Calculated properties

Within MACE-MPA-0 (machine-learned potential), monoclinic NbPt [P2/m] is found to have a bulk modulus of 229 GPa.

Within r2SCAN+rVV10 with HSE06 band edges, the orthorhombic RbO(001)/t-ZrO₂(100) heterojunction, coincidence cell 2 is found to have a valence offset (film less substrate) of 4.15 eV and a conduction offset (film less substrate) of 1.96 eV.

Within DFT (r2SCAN), triclinic NiSi₃P₂ [P1] is found to have an absorption of a small sphere in water (400 to 700 nm) of 6.5 μm²/μm³ and an absorption of a small sphere in water (700 to 1350 nm) of 1.8 μm²/μm³.

orthorhombic PaP₂O₇ [P2₁2₁2₁] was studied in DFT (r2SCAN), where its nearest neighbours (P–O) equals 1.51 Å and its nearest neighbours (Pa–O) equals 2.25 Å.

monoclinic Cs₂HgTl₂Te₂ [C2/m] was studied in r2SCAN+rVV10, where its electron density of states mass equals 0.82 m_e, its effective density of conduction states at 300 K equals 1.8e+19 per cm³, its distance to the next conduction band equals 1.14 eV, its hole mass equals 0.47 m_e, its hole density of states mass equals 1.5 m_e and its effective density of valence states at 300 K equals 4.4e+19 per cm³.

Within DFT (PBEsol), the (110) surface of Y3ZnGa2 [P4/mmm] (5.0 Å film) (remark: doubtful) is found to have a density of states within about 0.2 eV of the Fermi level of 0.994 states/eV per atom.

Within hybrid DFT (HSE06), tetragonal Ru₂TeO₆ [P4₂/mnm] is found to have a net moment of 0.00 μB per atom.

Within r2SCAN+U, triclinic NaTiSi₂O₆ (at a temperature of 300 K) is found to have a lattice thermal conductivity within one 100 nm grain (a) of 6.4 W/(m K), a lattice thermal conductivity within one 100 nm grain (b) of 3.5 W/(m K) and a lattice thermal conductivity within one 100 nm grain (c) of 3.4 W/(m K).